- BaSrW2O8 in I-4: LDA volume of the unit cell 355.3 Å³, number of atoms in the cell 24